First-principles data

cubic VAmSr2O6 [Fm-3m, No. 225] / r2SCAN meta-GGA / shortest V–O bond length 1.90 angstrom / shortest Am–O bond length 2.20 angstrom / shortest Sr–O bond length 2.90 angstrom
hexagonal Ni12Ca2As7 [P-6, No. 174] / r2SCAN meta-GGA / shortest Ni–As bond length 2.25 angstrom / shortest Ca–As bond length 2.95 angstrom
C15H14FeO4 [Cc] / r²SCAN+rVV10 / shortest H–C bond length 1.08 angstrom / shortest C–O bond length 1.21 angstrom / nearest-neighbour C–C distance 1.42 angstrom / shortest Fe–C bond length 2.01 angstrom
cubic RhCo5S8 [F-43m, No. 216] / r2SCAN meta-GGA / shortest Co–S bond length 2.23 angstrom / shortest Rh–S bond length 2.27 angstrom
triclinic InHg2RbI4 [P1, No. 1] / r²SCAN+rVV10 / shortest In–I bond length 2.71 angstrom / nearest-neighbour Hg–Hg distance 3.23 angstrom / shortest Rb–I bond length 3.67 angstrom
rhombohedral AcMoB2O6 [R-3, No. 148] / r²SCAN+U / shortest B–O bond length 1.38 angstrom / shortest Mo–O bond length 2.13 angstrom / shortest Ac–O bond length 2.55 angstrom
C14H12BBrN2O2 [C2/m] / r²SCAN+rVV10 / shortest H–O bond length 0.99 angstrom / shortest C–H bond length 1.08 angstrom / shortest C–N bond length 1.32 angstrom / shortest B–O bond length 1.36 angstrom / nearest-neighbour C–C distance 1.37 angstrom / shortest C–Br bond length 1.91 angstrom
tetragonal Al2PdHf [P4/mmm, No. 123] / r2SCAN meta-GGA / shortest Pd–Al bond length 2.63 angstrom / shortest Hf–Al bond length 2.95 angstrom
ZnV2O6 [P-1] / r2SCAN meta-GGA / shortest V–O bond length 1.60 angstrom / shortest Zn–O bond length 2.01 angstrom
hexagonal Fe6Ge2Si [P-62m, No. 189] / r2SCAN meta-GGA / shortest Fe–Si bond length 2.27 angstrom / shortest Fe–Ge bond length 2.41 angstrom
CoNi15Ge4 [P4/mmm] / r2SCAN meta-GGA / shortest Co–Ni bond length 2.47 angstrom / nearest-neighbour Ni–Ni distance 2.47 angstrom / shortest Ni–Ge bond length 2.49 angstrom
cubic RuYb2H6 [Fm-3m, No. 225] / r2SCAN meta-GGA / shortest Ru–H bond length 1.72 angstrom / shortest Yb–H bond length 2.52 angstrom
orthorhombic Sn3FeY [Amm2, No. 38] / r2SCAN meta-GGA / shortest Fe–Sn bond length 2.61 angstrom / shortest Y–Fe bond length 3.10 angstrom
V4AuSnC2 [P-6m2] / r2SCAN meta-GGA / shortest V–C bond length 2.02 angstrom / shortest V–Au bond length 2.80 angstrom / shortest V–Sn bond length 2.86 angstrom
orthorhombic PtTa8 [Fmmm, No. 69] / r2SCAN meta-GGA / nearest-neighbour Ta–Ta distance 2.80 angstrom / shortest Ta–Pt bond length 2.81 angstrom
cubic InMgSrBa [F-43m, No. 216] / r2SCAN meta-GGA / shortest Ba–In bond length 3.64 angstrom / shortest Ba–Mg bond length 3.64 angstrom / shortest Sr–Mg bond length 3.64 angstrom
monoclinic CrYF7 [P21/c, No. 14] / r²SCAN+U / shortest Cr–F bond length 1.80 angstrom / shortest Y–F bond length 2.16 angstrom
orthorhombic Ga2NiO4 [Imma, No. 74] / r²SCAN+U / shortest Ni–O bond length 1.97 angstrom / shortest Ga–O bond length 1.98 angstrom
monoclinic Zr4CS5 [C2/m, No. 12] / r2SCAN meta-GGA / shortest Zr–C bond length 2.35 angstrom / shortest Zr–S bond length 2.52 angstrom
orthorhombic ZnCaSb2 [Pnma, No. 62] / r²SCAN+rVV10 / shortest Zn–Sb bond length 2.75 angstrom / nearest-neighbour Sb–Sb distance 2.91 angstrom / shortest Ca–Sb bond length 3.27 angstrom
CaMnPH [P4/nmm] / r2SCAN meta-GGA / shortest Ca–H bond length 2.30 angstrom / shortest Mn–P bond length 2.42 angstrom
Ba4PIBr2 [P2/m] / r²SCAN+rVV10 / shortest Ba–P bond length 3.14 angstrom / shortest Ba–Br bond length 3.27 angstrom / shortest Ba–I bond length 3.42 angstrom
orthorhombic AlTc4Ti [Cmmm, No. 65] / r2SCAN meta-GGA / nearest-neighbour Tc–Tc distance 2.61 angstrom / shortest Tc–Al bond length 2.67 angstrom / shortest Ti–Tc bond length 2.67 angstrom
hexagonal SnAuAg6 [P-6m2, No. 187] / r2SCAN meta-GGA / nearest-neighbour Ag–Ag distance 2.90 angstrom / shortest Ag–Au bond length 2.94 angstrom / shortest Ag–Sn bond length 2.94 angstrom
Zr3MnRu4 [P4/mmm] / r2SCAN meta-GGA / shortest Mn–Ru bond length 2.71 angstrom / shortest Zr–Ru bond length 2.76 angstrom
hexagonal Al2RhTi6 [P-62m, No. 189] / r2SCAN meta-GGA / shortest Ti–Rh bond length 2.53 angstrom / shortest Ti–Al bond length 2.77 angstrom
C17H13ClCuN4O4 [P-1] / r²SCAN+rVV10 / shortest Cu–N bond length 1.94 angstrom / shortest H–Cl bond length 2.12 angstrom
hexagonal LuRb6S4 [P63mc, No. 186] / r²SCAN+rVV10 / shortest Lu–S bond length 2.53 angstrom / shortest Rb–S bond length 3.34 angstrom
NiP4O12 [C2/c] / r²SCAN+U / shortest P–O bond length 1.47 angstrom / shortest Ni–O bond length 1.89 angstrom
NbV3O8 [Cm] / r²SCAN+U / shortest V–O bond length 1.64 angstrom / shortest Nb–O bond length 1.80 angstrom
trigonal FeBaKF6 [P312, No. 149] / r²SCAN+U / shortest Fe–F bond length 1.95 angstrom / shortest K–F bond length 2.55 angstrom / shortest Ba–F bond length 2.62 angstrom
hexagonal Zn6ZrY [P-6m2, No. 187] / r2SCAN meta-GGA / nearest-neighbour Zn–Zn distance 2.69 angstrom / shortest Zr–Zn bond length 2.85 angstrom / shortest Y–Zn bond length 2.90 angstrom